DFT-r2SCAN run on Sc5Ni4Ga (P4/mmm) finished: Tc with μ* = 0.10 = 0.23 K, Tc with μ* = 0.16 = 0.00 K